First-principles data

formula	space group	system	functional	a-axis phonon thermal conductivity κ_ph [W/m·K]	lattice thermal conductivity along [010] [W/m·K]	phonon thermal conductivity parallel to c [W/m·K]
Ba2Cu2GaF12	P-1	at 300 K	r²SCAN	1.8	1.7	1.6